Calculated properties

We ran r²SCAN on BaLa2Ta2N6(103) surface (I4/mmm, No. 139) (outermost layer N, subsurface La and N) and found that its mean of the two principal surface stresses (tension positive) is 0.4 N/m.
We ran r²SCAN on Fe5Al4Si(105) surface (P4/mmm, No. 123) (outermost layer Fe5Al4Si, subsurface Fe5Al4Si) and found that its mean of the two principal surface stresses (tension positive) is 0.9 N/m.
We ran r²SCAN on La2Au5Al8Si2(170) surface (Cmmm, No. 65) (outermost layer AlSi, subsurface Al) and found that its mean of the two principal surface stresses (tension positive) is -0.2 N/m.
We ran r²SCAN on ZrFeSi(001) surface (Pnma, No. 62) (outermost layer Zr, subsurface Si) and found that its mean of the two principal surface stresses (tension positive) is 2.9 N/m.
When BiIrO4(100) surface (P2_1/c, No. 14) (outermost layer O, subsurface Bi) is calculated with r²SCAN, the mean of the two principal surface stresses (tension positive) is 1.4 N/m.
We ran r²SCAN on CaNi2Si2(101) surface (I4/mmm, No. 139) (outermost layer half a layer of Ca, subsurface Ni) and found that its mean of the two principal surface stresses (tension positive) is 0.8 N/m.
We ran r²SCAN on Sc3AsP2(0001) surface (P-3m1, No. 164) (outermost layer half a layer of As, subsurface Sc) and found that its mean of the two principal surface stresses (tension positive) is 0.1 N/m.
When the (110) surface of La3Si2 (P4/mbm) (ending in half a plane of La over La) is calculated with r²SCAN, the mean of the two principal surface stresses (tension positive) is 1.1 N/m.
When fluorite-type HoH2(110) surface (outermost layer half a layer of HoH2, subsurface HoH2) is calculated with r²SCAN, the mean of the two principal surface stresses (tension positive) is 0.8 N/m.
When MgCo2Si(100) surface (P4/mmm, No. 123) (outermost layer half a layer of Co, subsurface MgSi) is calculated with r²SCAN, the mean of the two principal surface stresses (tension positive) is 1.5 N/m.
When NbRuB(311) surface (Pmma, No. 51) (outermost layer RuB, subsurface 2 B) is calculated with r²SCAN, the mean of the two principal surface stresses (tension positive) is 3.2 N/m.
When kappa-phase Zr9Mo4B(0001) surface (outermost layer half a layer of Mo, subsurface 3 Zr) is calculated with r²SCAN, the mean of the two principal surface stresses (tension positive) is 2.6 N/m.
When CoGa4(100) surface (Im-3m, No. 229) (outermost layer half a layer of Ga, subsurface Co) is calculated with r²SCAN, the mean of the two principal surface stresses (tension positive) is -1.2 N/m.
When Ag3BiCd2O6(001) surface (C2/m, No. 12) (outermost layer half a layer of Ag, subsurface 3 O) is calculated with r²SCAN, the mean of the two principal surface stresses (tension positive) is 0.0 N/m.
We ran r²SCAN on beta-PbTeO3(100) surface (outermost layer O, subsurface O and Pb2Te2) and found that its mean of the two principal surface stresses (tension positive) is 0.4 N/m.
We ran r²SCAN on the (103) surface of FePd2 (I4/mmm) (ending in FePd2 over FePd2) and found that its mean of the two principal surface stresses (tension positive) is 1.7 N/m.